Computed values

VPt3 (Pm-3m) / PBEsol+DMFT / largest paramagnetic-state d-shell local moment at long times 1.352 μ_B / max. instantaneous d moment 2.214 μ_B